Calculated properties

MnAu2Zn6 [C2/m] by r²SCAN -> unit cell volume 269.1 Å³, number of formula units Z 2